With r²SCAN, we obtain for SnRuY<sub>2</sub> [P4/mmm] a density of states at the Fermi energy of 0.38 per eV per atom.